compound	symmetry	system	functional	remark	result
orthorhombic ordered FeIn₀.₁₂₅Ga₀.₁₂₅Al₀.₇₅	Fmmm	ferromagnetic	PBEsol	-	electronic DOS in a window of about ±0.4 eV centered on the Fermi energy 1.132 states/eV per atom; degree of spin polarisation around E$_F$ -60.04 %; maximum local spin moment 0.808 Bohr magnetons
Ru2IrCo2	R3m	Au substituting for Co (next to 6 Co and 6 Ru), 12.5% Au	r²SCAN	-	electronic DOS in a window of about ±0.4 eV centered on the Fermi energy 1.095 states/eV per atom; degree of spin polarisation around E$_F$ -16.06 %; total magnetization of the cell 16.79 Bohr magnetons; maximum local spin moment 2.015 Bohr magnetons
TaNb3Al12	P2/m	neutral Ta-on-Al antisite (site 3 of 6), 32-atom cell	PBEsol	-	electronic DOS in a window of about ±0.4 eV centered on the Fermi energy 0.282 states/eV per atom
Ti$_2$Ni$_2$Ga	P4/mbm	-	HSE06	-	electronic DOS in a window of about ±0.4 eV centered on the Fermi energy 0.398 states/eV per atom
ZrTa$_2$Ir$_2$Ga$_2$	R$\bar{3}$m	neutral iridium vacancy (VIr), 28 atoms/cell	vdW-DF-C09	-	electronic DOS in a window of about ±0.4 eV centered on the Fermi energy 0.569 states/eV per atom
Fe$_5$PdNi$_6$	Cmmm	-4.5% [100] uniaxial strain	PBEsol	-	electronic DOS in a window of about ±0.4 eV centered on the Fermi energy 0.907 states/eV per atom; degree of spin polarisation around E$_F$ -39.94 %; maximum local spin moment 2.690 Bohr magnetons; strain-induced change in total energy 9.451 meV atom⁻¹; uniaxial stress (tension positive) -5.180 GPa
Mo$_3$VS$_8$	P$\bar{6}$m2	-	SOGGA11	doubtful: the run may have ended in a false, metastable or unconverged electronic or spin state	electronic DOS in a window of about ±0.4 eV centered on the Fermi energy 0.232 states/eV per atom; maximum local spin moment 0.000 Bohr magnetons
Zr4NbAu3	P4/mmm	W substituting for Nb, 1 in 4	PBEsol	-	electronic DOS in a window of about ±0.4 eV centered on the Fermi energy 1.066 states/eV per atom
rock salt CdSe	-	-	rMS-RPBEl	-	electronic DOS in a window of about ±0.4 eV centered on the Fermi energy 0.362 states/eV per atom
La$_6$IrCoPt$_2$	R3	neutral interstitial platinum (Pt$_{\mathrm{i}}$), 30 atoms/cell	optB88-vdW	-	electronic DOS in a window of about ±0.4 eV centered on the Fermi energy 0.775 states/eV per atom
β-MoGe$_2$	-	aluminum on the germanium site (AlGe), 1 out of 18	r²SCAN	-	electronic DOS in a window of about ±0.4 eV centered on the Fermi energy 0.246 states/eV per atom
HfMnPd$_{14}$	P4/mmm	neutral hafnium-on-palladium antisite (HfPd) (site 2 of 5), 32 atoms/cell	r²SCAN	doubtful: the average over energy may be far from the value at the Fermi level itself, and can even change the other way	electronic DOS in a window of about ±0.4 eV centered on the Fermi energy 0.817 states/eV per atom